Simulation summary

| Formula | Space group | System | Theory | Remark | Formation energy [eV per atom] |
|---|---|---|---|---|---|
| Ba2GdInTe5 | Cmc21 | - | r2SCAN+rVV10, corrected for spin-orbit coupling | - | -1.56 |
| VCrB2 | C2/m, monoclinic | 2 + 2 superlattice | PET-OMat-S (machine-learned potential) | - | -0.69 |
| LaSc2MgPt2 | P-3m1 | - | DFT (r2SCAN) | - | -0.95 |
| Tl2Ba3SrCu2HgO10 | I4mm, tetragonal | - | r2SCAN+U | - | -1.77 |
| Ta2W9Mo | P-3m1, trigonal | - | hybrid DFT (HSE06) | doubtful: it includes the strain energy of another functional's geometry | -0.07 |
| Sn5C4Ge | I-4, tetragonal | - | PET-MAD-S 1.6 (machine-learned potential) | - | 0.72 |
| NiSeS5F2 | P1, triclinic | - | hybrid DFT (HSE06) | doubtful: it includes the strain energy of another functional's geometry | -0.54 |
| LaInO3 | R-3c, rhombohedral | - | RPA@r2SCAN | - | -2.73 |
| Al3P2Sb | I-4m2, tetragonal | - | DFT-LDA | - | -0.43 |
| PoTeCl2 | C2/m, monoclinic | - | optPBE-vdW | - | -0.52 |
| Zn2InSiAs4 | I-42m, tetragonal | - | DFT (r2SCAN) | - | -0.24 |
| Cu3AuIn8 | Pm-3m, cubic | - | DFT (r2SCAN) | - | -0.13 |
| Ta2W2Mo | I4mm, tetragonal | - | MS-B86bl | doubtful: it includes the strain energy of another functional's geometry | -0.13 |
| CGeSi4 | P3m1, trigonal | - | hybrid DFT (HSE06) | - | 0.32 |
| RuP4 | P21/c, monoclinic | - | DFT (r2SCAN) | - | -0.52 |
| Pd2RhSe4 | P-1, triclinic | - | DFT (r2SCAN) | - | -0.36 |